formula, symmetry, theory, magnetisation μ0M [T]
Tl3Cd2VF9, P-3m1, r²SCAN+U, 0.14